First-principles data

IrMgPr2O6 (space group No. 14) / r2SCAN / stiffness coefficient c46: -4.3 GPa
YFeCo3B (space group P6/mmm) / r2SCAN / highest spin moment in any atom-centred sphere: 2.94 Bohr magnetons / relative energy of the lowest-lying non-altermagnetic spin structure (lowest altermagnet taken as zero): -149 meV per magnetic atom [measured: ordered moment 1.1 μB (for Fe, 300 K, 6i site, neutron diffraction)]
Al4AgK3O8 (space group No. 4) / r²SCAN+rVV10 / density: 3.47 g cm⁻³ / energy relative to the most stable decomposition products: 37 meV per atom / E_coh per atom: 5.39 eV per atom
HfBaAs2O8 (space group No. 147) / r2SCAN / effective mass of electrons: 0.48 m_e